Computed values

Cs2GeBr2Cl2 in I4/mmm, tetragonal by HSE06 => computed band gap 1.8 eV
CaInF3 in R3m by DD-r2SCANH with spin-orbit coupling => computed band gap 5.3 eV
RbCu2I3 in Cmcm, orthorhombic by HSE06 => computed band gap 3.6 eV
CsBaBr3 in R3c by HSE06 => computed band gap 5.6 eV
AlBN2 in R3m, +1.6% biaxial strain in the (0001) plane, other dimensions held by HSE06@PBE => computed band gap 4.5 eV
CdHg2Zn2Te5 in Cm by HSE06@PBE => computed band gap 1.2 eV
NaOH in Pnma, orthorhombic by HSE06 => computed band gap 5.3 eV
ZnO in F-43m by HSE06@PBE => computed band gap 2.3 eV; vs lab value: band gap = 3.27 eV (zinc blende)
Ba4Cd3O4S3 in R3m, rhombohedral by HSE06 => computed band gap 2.9 eV
Hf4Ta2O13 in P1 by HSE06 => computed band gap 5.1 eV
hexagonal La2O3 by SCAN => computed band gap 4.2 eV; vs lab value: band gap = 5.5 eV
K2S2O7 in C2 by HSE06 => computed band gap 7.3 eV
TiSiC2 in R3m, rhombohedral by r2SCANh => computed band gap 2.1 eV
Sr2Mg3PdZn4 in Pmm2 by PBEsol => computed band gap 0.0 eV
KAs3O4Cl2 in P1, triclinic by an optimally tuned hybrid with spin-orbit coupling => computed band gap 6.8 eV
LiIrTe2 in P-3m1, trigonal by HSE06 => computed band gap 0.5 eV